First-principles data

Ni3PdSi4 (Pm) by PBEsol => unit cell volume (Z = 1) 100.2 Å³
As₂HfNi₄ (No. 136) by PBE => unit cell volume 187.7 Å³, number of atoms in the cell 14
CrRbSe₂ (No. 160) by r2SCAN => conventional cell volume (hexagonal axes) 298.6 Å³, number of atoms in the cell 12
MgSiZn (No. 216) by BEEF-vdW => volume of the conventional unit cell 229.8 Å³, number of formula units Z 4
Rh2Ni2AsP (P4mm) by r²SCAN-L => unit cell volume 76.44 Å³, number of atoms in the cell 6
AuI₆InNa₂ (No. 146) by r²SCAN+rVV10 => cell volume V (hexagonal axes, 30 atoms) 1077 Å³
A15 niobium-three-tin (No. 223) by r2SCAN => volume of the unit cell 149.2 Å³, number of formula units Z 2
CaAl2Te4 (P4/nbm) by PBEsol => unit cell volume 423.9 Å³, number of atoms in the cell 14
LiMg2Ag (Fm-3m) by PW91 => conventional cell volume 297.4 Å³, number of atoms in the cell 16
In2GaAlSe6 (Cm) by PBE => cell volume 632.6 Å³, number of atoms in the cell 20
Co₂Fe₄Pt (No. 107) by PBEsol => cell volume (Z = 2) 162.8 Å³
B₆Ge₂Ir₆Sn (No. 69) by PBEsol => unit cell volume (Z = 4) 719.3 Å³, volume per atom 11.99 Å³
Cd₃MgS₄ (No. 121) by AM05 => unit cell volume (16 atoms) 394.5 Å³
PbPoSeSn (No. 160) by r²SCAN+rVV10 => unit-cell volume (hexagonal axes) 378.2 Å³, number of atoms in the cell 12, volume per atom 31.52 Å³
Cu₃H₂Mo₂O₁₀ (No. 2) by r²SCAN+U => conventional cell volume (17 atoms) 207.4 Å³, volume per atom 12.20 Å³
Ce(CO₃)(OH)₂ (No. 4) by r²SCAN+rVV10 => unit cell volume 168.8 Å³, number of formula units Z 2
B₂Pt₅ (No. 15) by r²SCAN+rVV10 => cell volume V 358.7 Å³, number of atoms in the cell 28, volume per atom 12.81 Å³
Cu2CdSnS4 (C2) by r2SCAN => cell volume V (16 atoms) 339.3 Å³, volume per atom 21.21 Å³
BaPdLiGa (R3m) by r2SCAN => cell volume (hexagonal axes, 12 atoms) 294.4 Å³
Ge₅N₈Si (No. 82) by PBE => volume of the conventional unit cell 316.4 Å³, number of atoms in the cell 28, volume per atom 11.30 Å³
BaCdFP (No. 129) by r²SCAN+rVV10 => unit-cell volume 176.6 Å³, number of formula units Z 2, volume per atom 22.07 Å³
MoNb₂Ta₃W₆ (No. 71) by r2SCAN => volume of the conventional unit cell (Z = 2) 397.9 Å³
AlAsIn₃Sb₃ (No. 8) by PBEsol => unit-cell volume 502.5 Å³, number of formula units Z 2
LiZn2GaSe4 (I-42m) by r2SCAN => unit cell volume (Z = 2) 366.6 Å³